## Ni3Sn-type Mn3Sn
r2SCAN results
thermal pressure coefficient along the a axis at 300 K: 3.7 MPa/K
compressive thermal stress along b per unit temperature rise in a fixed cell at 300 K: 3.7 MPa/K
thermal pressure coefficient along the c axis at 300 K: 3.7 MPa/K

## FeB-type TiB
r2SCAN results
thermal pressure coefficient along the a axis at 300 K: 3.6 MPa/K
compressive thermal stress along b per unit temperature rise in a fixed cell at 300 K: 3.8 MPa/K
thermal pressure coefficient along the c axis at 300 K: 3.9 MPa/K

## YScO3 in Ibca, no. 73
r2SCAN results
thermal pressure coefficient along the a axis at 300 K: 3.5 MPa/K
compressive thermal stress along b per unit temperature rise in a fixed cell at 300 K: 3.7 MPa/K
thermal pressure coefficient along the c axis at 300 K: 3.6 MPa/K

## CuAu-ordered GaAlAs2 in P-4m2
r2SCAN results
thermal pressure coefficient along the a axis at 300 K: 1.2 MPa/K
compressive thermal stress along b per unit temperature rise in a fixed cell at 300 K: 1.2 MPa/K
thermal pressure coefficient along the c axis at 300 K: 1.2 MPa/K